r2SCAN run on Co₂UGe₂ [C2/m, monoclinic] finished: plasma frequency = 1.66 eV, rms Fermi velocity = 1.51 ×10⁵ m/s, resistivity times mean free path = 30.9 ×10⁻¹⁶ Ω m², lowest plasma frequency = 1.34 eV, highest plasma frequency = 1.87 eV, resistivity times mean free path along best axis = 26.7 ×10⁻¹⁶ Ω m²
HSE06 run on Bi₂HoO₄I [P4/mmm, tetragonal] (remark: 4f levels left out) finished: calculated band gap = 2.2 eV
MACE-MPA-0 (machine-learned potential) run on Sr₂BaO₃ [C2/m, monoclinic] finished: volume = 19 Å³ per atom
r2SCAN run on LaPt2Si2 [P4/nmm], (101) surface, ending in 2 La over PtSi and, on the other side, ending in PtSi over PtSi and PtSi finished: mean surface energy = 1.45 J/m², mean tensile surface stress averaged over directions = 1.3 N/m